{"compound": "orthorhombic Na2TlBO3", "space_group": "Pmmn, orthorhombic", "method": "r2SCAN shifted to the HSE06 gap", "direct optical absorption onset E_onset at 1 μm⁻¹ [eV]": 3.71, "computed absorption onset relative to the band gap [eV]": 0.01, "direct optical absorption onset E_onset at 10 μm⁻¹ [eV]": 4.10, "589 nm absorption coefficient due to k-conserving transitions [per μm]": 0.00, "maximum theoretical PV efficiency for a 0.5-micrometer-thick absorber (direct absorption only) [%]": 0.5}
{"compound": "hexagonal RaH2", "space_group": "P6_3/mmc, hexagonal", "method": "r2SCAN shifted to the HSE06 gap with spin–orbit coupling", "direct optical absorption onset E_onset at 1 μm⁻¹ [eV]": 3.72, "computed absorption onset relative to the band gap [eV]": 0.93, "direct optical absorption onset E_onset at 10 μm⁻¹ [eV]": 4.19, "589 nm absorption coefficient due to k-conserving transitions [per μm]": 0.00, "maximum theoretical PV efficiency for a 0.5-micrometer-thick absorber (direct absorption only) [%]": 0.4}
{"compound": "monoclinic Ba2Cu2O3", "space_group": "C2/m, monoclinic", "method": "r2SCAN shifted to the HSE06 gap", "direct optical absorption onset E_onset at 1 μm⁻¹ [eV]": 3.70, "computed absorption onset relative to the band gap [eV]": 0.17, "direct optical absorption onset E_onset at 10 μm⁻¹ [eV]": 3.95, "589 nm absorption coefficient due to k-conserving transitions [per μm]": 0.00, "maximum theoretical PV efficiency for a 0.5-micrometer-thick absorber (direct absorption only) [%]": 0.6}
{"compound": "monoclinic Na3Al(PO4)2", "space_group": "C2/m, monoclinic", "method": "r2SCAN shifted to the HSE06 gap", "direct optical absorption onset E_onset at 1 μm⁻¹ [eV]": 7.92, "computed absorption onset relative to the band gap [eV]": 1.18, "direct optical absorption onset E_onset at 10 μm⁻¹ [eV]": 8.83, "589 nm absorption coefficient due to k-conserving transitions [per μm]": 0.00, "maximum theoretical PV efficiency for a 0.5-micrometer-thick absorber (direct absorption only) [%]": 0.0}
{"compound": "rhombohedral rubidium chlorate (RbClO3)", "space_group": "R3m, rhombohedral", "method": "r2SCAN shifted to the HSE06 gap", "direct optical absorption onset E_onset at 1 μm⁻¹ [eV]": 6.88, "computed absorption onset relative to the band gap [eV]": 0.00, "direct optical absorption onset E_onset at 10 μm⁻¹ [eV]": 7.12, "589 nm absorption coefficient due to k-conserving transitions [per μm]": 0.00, "maximum theoretical PV efficiency for a 0.5-micrometer-thick absorber (direct absorption only) [%]": 0.0}
{"compound": "orthorhombic Ca7GeN6", "space_group": "Pbcn, orthorhombic", "method": "r2SCAN shifted to the HSE06 gap", "direct optical absorption onset E_onset at 1 μm⁻¹ [eV]": 3.04, "computed absorption onset relative to the band gap [eV]": 0.26, "direct optical absorption onset E_onset at 10 μm⁻¹ [eV]": 3.76, "589 nm absorption coefficient due to k-conserving transitions [per μm]": 0.00, "maximum theoretical PV efficiency for a 0.5-micrometer-thick absorber (direct absorption only) [%]": 4.9}
{"compound": "rhombohedral Rb2LiRh3F12", "space_group": "R-3m, rhombohedral", "method": "r2SCAN shifted to the HSE06 gap", "direct optical absorption onset E_onset at 1 μm⁻¹ [eV]": 3.65, "computed absorption onset relative to the band gap [eV]": 0.07, "direct optical absorption onset E_onset at 10 μm⁻¹ [eV]": 3.85, "589 nm absorption coefficient due to k-conserving transitions [per μm]": 0.00, "maximum theoretical PV efficiency for a 0.5-micrometer-thick absorber (direct absorption only) [%]": 0.7}
{"compound": "monoclinic RbBiCl4", "space_group": "C2/c, monoclinic", "method": "r2SCAN+rVV10 shifted to the HSE06 gap", "direct optical absorption onset E_onset at 1 μm⁻¹ [eV]": 4.68, "computed absorption onset relative to the band gap [eV]": 0.13, "direct optical absorption onset E_onset at 10 μm⁻¹ [eV]": 4.78, "589 nm absorption coefficient due to k-conserving transitions [per μm]": 0.00, "maximum theoretical PV efficiency for a 0.5-micrometer-thick absorber (direct absorption only) [%]": 0.0}
{"compound": "tetragonal Li2MgHfO4", "space_group": "I-4m2, tetragonal", "method": "r2SCAN shifted to the HSE06 gap", "direct optical absorption onset E_onset at 1 μm⁻¹ [eV]": 6.64, "computed absorption onset relative to the band gap [eV]": 1.39, "direct optical absorption onset E_onset at 10 μm⁻¹ [eV]": 7.08, "589 nm absorption coefficient due to k-conserving transitions [per μm]": 0.00, "maximum theoretical PV efficiency for a 0.5-micrometer-thick absorber (direct absorption only) [%]": 0.0}
{"compound": "triclinic MgCrP2O7", "space_group": "P-1, triclinic", "method": "r2SCAN+U shifted to the HSE06 gap", "direct optical absorption onset E_onset at 1 μm⁻¹ [eV]": 5.08, "computed absorption onset relative to the band gap [eV]": 0.68, "direct optical absorption onset E_onset at 10 μm⁻¹ [eV]": 6.73, "589 nm absorption coefficient due to k-conserving transitions [per μm]": 0.00, "maximum theoretical PV efficiency for a 0.5-micrometer-thick absorber (direct absorption only) [%]": 0.0}
{"compound": "RbAcHgO3", "space_group": "P21/m", "method": "r2SCAN shifted to the HSE06 gap", "direct optical absorption onset E_onset at 1 μm⁻¹ [eV]": 4.02, "computed absorption onset relative to the band gap [eV]": 0.23, "direct optical absorption onset E_onset at 10 μm⁻¹ [eV]": 4.25, "589 nm absorption coefficient due to k-conserving transitions [per μm]": 0.00, "maximum theoretical PV efficiency for a 0.5-micrometer-thick absorber (direct absorption only) [%]": 0.0}
{"compound": "LiHF2", "space_group": "R-3m", "method": "r2SCAN shifted to the HSE06 gap", "direct optical absorption onset E_onset at 1 μm⁻¹ [eV]": 10.73, "computed absorption onset relative to the band gap [eV]": 0.05, "direct optical absorption onset E_onset at 10 μm⁻¹ [eV]": 11.12, "589 nm absorption coefficient due to k-conserving transitions [per μm]": 0.00, "maximum theoretical PV efficiency for a 0.5-micrometer-thick absorber (direct absorption only) [%]": 0.0}
{"compound": "orthorhombic cobalt orthoborate (Co3(BO3)2)", "space_group": "P2_12_12, orthorhombic", "method": "r2SCAN+U shifted to the HSE06 gap", "direct optical absorption onset E_onset at 1 μm⁻¹ [eV]": 4.47, "computed absorption onset relative to the band gap [eV]": 0.23, "direct optical absorption onset E_onset at 10 μm⁻¹ [eV]": 5.62, "589 nm absorption coefficient due to k-conserving transitions [per μm]": 0.00, "maximum theoretical PV efficiency for a 0.5-micrometer-thick absorber (direct absorption only) [%]": 0.0}
{"compound": "rhombohedral thallium(I) iodate (TlIO3)", "space_group": "R3m, rhombohedral", "method": "r2SCAN shifted to the HSE06 gap", "direct optical absorption onset E_onset at 1 μm⁻¹ [eV]": 3.80, "computed absorption onset relative to the band gap [eV]": 0.00, "direct optical absorption onset E_onset at 10 μm⁻¹ [eV]": 4.42, "589 nm absorption coefficient due to k-conserving transitions [per μm]": 0.00, "maximum theoretical PV efficiency for a 0.5-micrometer-thick absorber (direct absorption only) [%]": 0.2}
{"compound": "monoclinic CuCrF5", "space_group": "C2/c, monoclinic", "method": "r2SCAN+U shifted to the HSE06 gap", "direct optical absorption onset E_onset at 1 μm⁻¹ [eV]": 4.23, "computed absorption onset relative to the band gap [eV]": 0.46, "direct optical absorption onset E_onset at 10 μm⁻¹ [eV]": 4.87, "589 nm absorption coefficient due to k-conserving transitions [per μm]": 0.00, "maximum theoretical PV efficiency for a 0.5-micrometer-thick absorber (direct absorption only) [%]": 0.0}
{"compound": "rhombohedral CsPb(HF2)3", "space_group": "R-3, rhombohedral", "method": "r2SCAN shifted to the HSE06 gap with spin–orbit coupling", "direct optical absorption onset E_onset at 1 μm⁻¹ [eV]": 5.87, "computed absorption onset relative to the band gap [eV]": 0.03, "direct optical absorption onset E_onset at 10 μm⁻¹ [eV]": 5.96, "589 nm absorption coefficient due to k-conserving transitions [per μm]": 0.00, "maximum theoretical PV efficiency for a 0.5-micrometer-thick absorber (direct absorption only) [%]": 0.0}